Simulation summary

AlAsS4 (space group P222) / r2SCAN+rVV10 / occupation n_3p per Al atom: 1.6 / occupation n_4s per As atom: 1.4 / band center ε_4s − E_VBM of occupied As states: -12.54 eV / occupation n_4p per As atom: 2.7 / occupation n_3p per S atom: 4.5 / band center ε_3p − E_VBM of occupied S states: -2.24 eV
Ga6Rh5Fe (space group Immm) / DFT (r2SCAN) / occupation n_4p per Ga atom: 2.1 / occupied Ga 4p band centre relative to EF: -4.66 eV
Ag9Mg3La2 (space group C222) / DFT (r2SCAN) / occupation n_5d per La atom: 2.5 / occupied La 5d band centre relative to EF: -2.26 eV / occupation n_4f per La atom: 0.2 / occupied La 4f band centre relative to EF: -2.13 eV / occupation n_4d per Ag atom: 9.8 / occupied Ag 4d band centre relative to EF: -5.09 eV
ordered Sn0.75Ge0.25Se (space group Pmn2_1) / r2SCAN+rVV10 / occupation n_5s per Sn atom: 1.9 / band center ε_5s − E_VBM of occupied Sn states: -6.25 eV / occupation n_5p per Sn atom: 1.8 / occupation n_4s per Ge atom: 1.9 / band center ε_4s − E_VBM of occupied Ge states: -7.50 eV / occupation n_4p per Ge atom: 2.0
Na2Ga2GeS6 (space group Fdd2) / DFT (r2SCAN) / occupation n_3p per S atom: 4.7 / band center ε_3p − E_VBM of occupied S states: -1.82 eV
BaK2Br6 (space group P-1) / r2SCAN+rVV10 / occupation n_3p per K atom: 6.0 / band center ε_3p − E_VBM of occupied K states: -12.06 eV / occupation n_5p per Ba atom: 6.0 / band center ε_5p − E_VBM of occupied Ba states: -11.43 eV / occupation n_4p per Br atom: 5.5 / band center ε_4p − E_VBM of occupied Br states: -1.33 eV
RbBa3TaO6 (space group R-3c) / DFT (r2SCAN) / occupation n_4p per Rb atom: 5.9 / band center ε_4p − E_VBM of occupied Rb states: -9.49 eV / occupation n_5p per Ba atom: 5.9 / band center ε_5p − E_VBM of occupied Ba states: -10.80 eV / occupation n_5d per Ta atom: 2.4 / band center ε_5d − E_VBM of occupied Ta states: -2.67 eV
ScMnLa2S6 (space group P2_1/c) / DFT (r2SCAN) / occupation n_3p per S atom: 4.8 / band center ε_3p − E_VBM of occupied S states: -2.47 eV
zeolite ABW-type LiZnAsO4·H2O / DFT (r2SCAN) / occupation n_3d per Zn atom: 9.9 / band center ε_3d − E_VBM of occupied Zn states: -3.67 eV / occupation n_1s per H atom: 0.3 / band center ε_1s − E_VBM of occupied H states: -6.60 eV / occupation n_4s per As atom: 0.5 / band center ε_4s − E_VBM of occupied As states: -8.31 eV
CuLaCaTeS2 (space group Cmcm) / r2SCAN+rVV10 / occupation n_5d per La atom: 1.9 / occupation n_4f per La atom: 0.2 / band center ε_4f − E_VBM of occupied La states: -1.86 eV / occupation n_3d per Cu atom: 9.7 / band center ε_3d − E_VBM of occupied Cu states: -2.31 eV / occupation n_5s per Te atom: 1.8
HfPSe (space group Immm) / DFT (r2SCAN) / occupation n_5d per Hf atom: 2.9 / occupation n_3p per P atom: 3.6 / occupied P 3p band centre relative to EF: -3.10 eV / occupation n_4p per Se atom: 4.4 / occupied Se 4p band centre relative to EF: -3.15 eV
Sn6Fe6Tm (space group P6/mmm) / DFT (r2SCAN) / occupation n_5d per Tm atom: 2.6 / occupied Tm 5d band centre relative to EF: -2.99 eV / occupation n_3d per Fe atom: 6.8 / occupied Fe 3d band centre relative to EF: -2.91 eV / occupation n_5s per Sn atom: 1.4 / occupied Sn 5s band centre relative to EF: -8.11 eV